an Au$_3$Ga gate electrode on HfO$_2$ was studied in r2SCAN with HSE06 band edges (remark: a learned potential made the glass; doubtful), where its hole barrier equals 3.69 eV.

W3Nb on amorphous SiO2 was studied in r2SCAN with HSE06 band edges (remark: a learned potential made the glass; doubtful), where its hole barrier equals 5.05 eV.